Mg5Re2H12 in R-3m by r2SCAN with the gap of HSE06, with independent particles => film's extinction coefficient k at 633 nm 0.00, film's refractive index n at 633 nm 2.38